Task: estimate the HSE12 result for BiIn2O6Sb [Pmn21, No. 31].
Answer: unit cell volume 269.0 Å³, number of formula units Z 2 and volume per atom 13.45 Å³

Q: What does PET-OMAD-S (machine-learned potential) give for AsGeRu2Sr [I4mm, No. 107]?
A: The unit cell volume (10 atoms) is 187.1 Å³ and the volume per atom is 18.71 Å³.

Q: What does LDA give for Ca2GeO6Si [Fm-3m, No. 225]?
A: The unit cell volume is 379.1 Å³, the number of atoms in the cell is 40 and the volume per atom is 9.478 Å³.

Q: What does PET-OMat-S+D3(BJ) (machine-learned potential) give for Ag2CO3 [P21/m]?
A: The cell volume is 150.7 Å³, the number of atoms in the cell is 12 and the volume per atom is 12.56 Å³.

Q: What does MACE-MPA-0 (machine-learned potential) give for MgSnCSe [R3m]?
A: The cell volume V (hexagonal axes, 12 atoms) is 264.2 Å³.

Task: estimate the PET-OMAD-S (machine-learned potential) result for S2TlY [P63/mmc, No. 194].
Answer: conventional cell volume 199.8 Å³ and number of formula units Z 2

Q: What does r2SCAN+D4 give for Bi7Cu8P16Se48Te [C2, No. 5]?
A: The unit cell volume is 4029 Å³, the number of formula units Z is 2 and the volume per atom is 25.18 Å³.

Q: What does rev-vdW-DF2 give for Mo3SSe7V [Pm, No. 6]?
A: The volume of the unit cell is 239.5 Å³ and the number of formula units Z is 1.

Q: What does LDA give for CSi3 [P-4m2, No. 115]?
A: The unit cell volume is 57.12 Å³ and the number of formula units Z is 1.

Q: What does r2SCAN give for GeLa2Pt [P21/m, No. 11]?
A: The conventional cell volume is 214.6 Å³ and the number of formula units Z is 2.

Task: estimate the PBEsol result for Al3N2P [Cmc21, No. 36].
Answer: volume of the unit cell (24 atoms) 312.0 Å³

Q: What does PBE give for GePdPtSi [P21/m, No. 11]?
A: The unit cell volume is 128.1 Å³ and the number of formula units Z is 2.

Q: What does rev-vdW-DF2 give for rutile-type osmium(IV) oxide?
A: The unit-cell volume is 64.44 Å³ and the number of formula units Z is 2.

Q: What does PBEsol give for Nb6O13 [C2/m, No. 12]?
A: The unit cell volume is 510.3 Å³, the number of formula units Z is 2 and the volume per atom is 13.43 Å³.

Q: What does r2SCAN give for BiNb15N20 [Cm]?
A: The conventional cell volume is 838.1 Å³ and the number of atoms in the cell is 72.

Q: What does PBEsol give for GaO [P41212]?
A: The unit cell volume (Z = 8) is 257.8 Å³.

Q: What does r2SCAN+U+rVV10 give for BaCoO2 [P3121, No. 152]?
A: The volume of the conventional unit cell (Z = 3) is 199.3 Å³.

Task: estimate the PET-OMAD-S (machine-learned potential) result for potassium gallium disulfide [C2/c, No. 15].
Answer: unit-cell volume (Z = 4) 419.6 Å³

Q: What does PET-MAD-S 1.6 (machine-learned potential) give for B2 thallium monochloride?
A: The unit cell volume (2 atoms) is 56.59 Å³ and the volume per atom is 28.30 Å³.

Q: What does PBE give for Au10BiIn [C2, No. 5]?
A: The unit cell volume (24 atoms) is 470.6 Å³ and the volume per atom is 19.61 Å³.

Task: estimate the PBE result for MoRu [P-6m2, No. 187].
Answer: cell volume (2 atoms) 29.57 Å³ and volume per atom 14.78 Å³

Task: estimate the PET-MAD-S 1.6 (machine-learned potential) result for As3Ba4PPt8 [C222, No. 21].
Answer: unit cell volume (32 atoms) 881.6 Å³

Q: What does r2SCAN+rVV10 give for AuBSe2 [I-42d, No. 122]?
A: The cell volume is 299.8 Å³, the number of formula units Z is 4 and the volume per atom is 18.74 Å³.

Task: estimate the r2SCAN result for Ag3RhCl6 [P21/c].
Answer: unit-cell volume (Z = 2) 425.8 Å³ and volume per atom 21.29 Å³

Q: What does HSE06 give for Hf3TaV2 [P4mm, No. 99]?
A: The unit cell volume is 112.9 Å³, the number of atoms in the cell is 6 and the volume per atom is 18.81 Å³.

Q: What does r2SCAN give for cobalt cyanamide [P63/mmc, No. 194]?
A: The volume of the conventional unit cell (Z = 2) is 70.80 Å³.

Task: estimate the HSEsol result for full-Heusler Ni2SnV.
Answer: unit cell volume (16 atoms) 213.6 Å³

Task: estimate the MS1 result for PbNbF6 [Fm-3m].
Answer: cell volume V 702.8 Å³ and number of formula units Z 4

Task: estimate the r2SCAN+rVV10 result for GeIn4Se8Tl2 [P4, No. 75].
Answer: cell volume V (Z = 1) 412.3 Å³

Q: What does PBEsol give for Li2O11Ta4 [R-3c, No. 167]?
A: The cell volume V (hexagonal axes) is 1225 Å³ and the number of atoms in the cell is 102.

Task: estimate the r2SCAN result for AlNbNiRu [I-4m2, No. 119].
Answer: conventional cell volume (8 atoms) 112.0 Å³ and volume per atom 14.00 Å³

Task: estimate the PBEsol result for La2OPt2Y2 [I4/mmm, No. 139].
Answer: conventional cell volume (14 atoms) 315.1 Å³ and volume per atom 22.51 Å³